DFT results

r²SCAN + spin-orbit coupling predicts that Sc2Fe3Rh in P63/mmc has a Sc orbital moment for magnetization along the c axis of -0.006 μB and a Sc orbital moment for magnetization along the a axis of -0.004 μB.

r²SCAN + spin-orbit coupling gives InCrWO6 in P-31c a Cr orbital moment for magnetization along the c axis of -0.025 μB, a W orbital moment for magnetization along the c axis of -0.002 μB, a Cr orbital magnetic moment (spin quantization axis along [1 1̄ 0]) of -0.025 μB and a W orbital magnetic moment (spin quantization axis along [1 1̄ 0]) of -0.005 μB.

r²SCAN + spin-orbit coupling predicts that V2CoIr9 in P4/mmm has a V orbital moment for magnetization along the c axis of -0.005 μB, a V orbital moment for magnetization along the a axis of 0.010 μB and a Co orbital moment for magnetization along the a axis of 0.083 μB.

r²SCAN + spin-orbit coupling predicts that FeCoSb₄ in P2/m has a Co orbital moment for magnetization along the b axis of 0.038 μB.

r²SCAN + spin-orbit coupling predicts that Sr₂Cu(AsO₄)₂ in C2/m has a μ_orb of Cu (spins ∥ [−0.03 1 −0.02]) of 0.025 μB and a μ_orb of Cu (spins ∥ [1 0.13 0.52]) of 0.025 μB.

r²SCAN + spin-orbit coupling gives MnCr₂TeO₈ in Cmmm a Cr orbital moment for magnetization along the b axis of -0.026 μB and a Cr orbital moment for magnetization along the c axis of -0.031 μB.

r²SCAN + spin-orbit coupling gives Ni₁₄PtGe in Amm2 a Pt orbital moment for magnetization along the a axis of 0.033 μB and a Pt orbital moment for magnetization along the b axis of 0.055 μB.

r²SCAN + spin-orbit coupling gives V₆MnAl in Pm3̄ a V orbital moment for magnetization along the a axis of -0.007 μB.

r²SCAN + spin-orbit coupling gives cobalt monoboride (CoB) in I4₁/amd a Co orbital moment for magnetization along the c axis of 0.003 μB and a Co orbital moment for magnetization along the a axis of 0.006 μB.

r²SCAN + spin-orbit coupling gives BiMgIrO₆ in P3̄1c a Bi orbital moment for magnetization along the c axis of 0.003 μB and a Bi orbital magnetic moment (spin quantization axis along [1 1̄ 0]) of 0.002 μB.

r²SCAN + spin-orbit coupling predicts that RbGdTe₄ in P4/nbm has a Gd orbital magnetic moment (spin quantization axis along [110]) of 0.022 μB and a Gd orbital magnetic moment (spin quantization axis along [1 1̄ 0]) of 0.023 μB.

r²SCAN + spin-orbit coupling gives Co₆NiPt₁₂ in R3̄ a Ni orbital moment for magnetization along the a axis of 0.010 μB.

r²SCAN + spin-orbit coupling gives WMo2Fe in Cmmm a Fe orbital moment for magnetization along the a axis of 0.080 μB and a Mo orbital moment for magnetization along the c axis of 0.002 μB.

r²SCAN + spin-orbit coupling predicts that Y₁₂Fe₆Sb in Im3̄ has an Y orbital moment for magnetization along the a axis of -0.003 μB and a Fe orbital moment for magnetization along the a axis of 0.040 μB.

r²SCAN + spin-orbit coupling predicts that V₆FeAl in Pm3̄ has a V orbital moment for magnetization along the a axis of -0.008 μB and a Fe orbital moment for magnetization along the a axis of 0.031 μB.

r²SCAN + spin-orbit coupling gives silver chromium diselenide (AgCrSe₂) in P6₃/mmc a Se orbital moment for magnetization along the a axis of 0.002 μB.